{"compound": "NbSb3O8", "space_group": "Pc", "method": "DFT-r2SCAN", "square root of the a-axis mean-square displacement of Nb at 298 K [Å]": 0.063, "root-mean-square displacement of niobium atoms along b at 298 K [Å]": 0.058, "rms vibrational amplitude of niobium in the c direction at 298 K [Å]": 0.068, "square root of the a-axis mean-square displacement of Sb at 298 K [Å]": 0.071, "root-mean-square displacement of antimony atoms along b at 298 K [Å]": 0.076, "rms vibrational amplitude of antimony in the c direction at 298 K [Å]": 0.078}